Formula	Space group	Theory	Result
4H-Si	-	CHGNet 0.3.0 (machine-learned potential)	unit-cell volume 162.8 Å³; number of atoms in the cell 8
monoclinic BiNbO<sub>10</sub>Ta<sub>2</sub>	Pm	PET-OMat-S (machine-learned potential)	unit-cell volume 211.0 Å³; number of atoms in the cell 14
orthorhombic Co<sub>2</sub>GeIrNi<sub>3</sub>Si<sub>5</sub>	Pmm2	MACE-MPA-0 (machine-learned potential)	unit-cell volume 145.2 Å³; number of atoms in the cell 12
monoclinic Pd<sub>3</sub>Se<sub>2</sub>	C2/c	DFT (r2SCAN)	unit-cell volume (20 atoms) 350.2 Å³
Y4NS3	I4/mmm	r²SCAN+SOC	unit-cell volume (Z = 2) 314.9 Å³
tetragonal AlCo	P4/mmm	MS0	unit-cell volume (2 atoms) 22.43 Å³
monoclinic Mn(OH)<sub>3</sub>·H<sub>2</sub>O	Pc	r²SCAN+rVV10	unit-cell volume 139.8 Å³; number of formula units Z 2; volume per atom 6.990 Å³
calcite-type AlBO<sub>3</sub>	R-3c	PET-MAD-S 1.6 (machine-learned potential)	unit-cell volume (hexagonal axes) 237.9 Å³; number of formula units Z 6
tetragonal As<sub>2</sub>CoLi<sub>2</sub>Mn	P-4m2	MACE-MPA-0 (machine-learned potential)	unit-cell volume (Z = 1) 90.21 Å³; volume per atom 15.03 Å³
monoclinic GeNiPdSi	Pm	PET-OMat-S (machine-learned potential)	unit-cell volume (8 atoms) 115.5 Å³
cubic As<sub>12</sub>LaOs<sub>4</sub>	Im-3	DFT (r2SCAN)	unit-cell volume (Z = 2) 631.2 Å³; volume per atom 18.57 Å³
monoclinic B<sub>3</sub>F<sub>2</sub>KO<sub>4</sub>	P2<sub>1</sub>	DFT-PBE	unit-cell volume 320.4 Å³; number of formula units Z 2